Simulation summary

formula & functional & remark & result \\
\hline
amorphous Zr67Hf25Si8 oxide & r2SCAN+rVV10 & a learned potential made the glass; this method failed its lab check; its conductivities tend to be low & κ$_{AF}$ at 100 K 0.442 W/mK; κ$_{AF}$ at 150 K 0.636 W/mK; κ$_{AF}$ at 200 K 0.777 W/mK; κ$_{AF}$ at 250 K 0.877 W/mK; κ$_{AF}$ at 400 K 1.03 W/mK; κ$_{AF}$ at 500 K 1.08 W/mK \\
amorphous Ge25Si22Se53 & r2SCAN+rVV10 & a learned potential made the glass; this method failed its lab check; its conductivities tend to be low & κ$_{AF}$ at 600 K 0.189 W/mK \\